According to r²SCAN, ZrAuZn2 (F-43m) has a unit cell volume (Z = 4) of 270.8 Å³.
At the r²SCAN level, Rb2ZnSnSe4 (I-42m, no. 121) shows a unit cell volume of 474.4 Å³ and a number of atoms in the cell of 16.
According to rev-vdW-DF2, Au2GeSe3 (Cmc21, no. 36) has a unit cell volume (Z = 4) of 613.9 Å³.
According to vdW-DF2, magnesia (MgO) has a unit cell volume of 78.18 Å³ and a number of atoms in the cell of 8.